According to hybrid DFT (HSE06), a N atom occupying a Si lattice site in orthorhombic Sr2Si has a transition level above valence band (+1/0) of 0.62 eV and a transition level below conduction band (+1/0) of 0.19 eV. At the PBE0 level, a complex of a La atom occupying a Hf lattice site and an Y atom occupying a Zr lattice site in ZrHfO4 (#7) (chemically ordered alloy) (remark: the host may rearrange around La_Hf–Y_Zr(+2); the host may rearrange around La_Hf–Y_Zr(+1)) shows a transition level above valence band (+2/+1) of 0.81 eV. According to r2SCAN+rVV10 with HSE06 band edges, O on S's site in Ge2P2S6 (Pc) (site 2a at 0.2 0.07 0.34) has a transition level above valence band (+2/0) of 0.41 eV, a transition level below conduction band (+2/0) of 2.48 eV, a transition level above valence band (0/-2) of 2.19 eV and a transition level below conduction band (0/-2) of 0.70 eV. According to r2SCAN+rVV10 with HSE06 band edges, the Se vacancy in In2Zn3Se6 (#146) (3a site at (0, 0, 0.3)) (remark: further charges may be stable) has a transition level above valence band (+2/0) of 1.02 eV and a transition level below conduction band (+2/0) of 0.86 eV.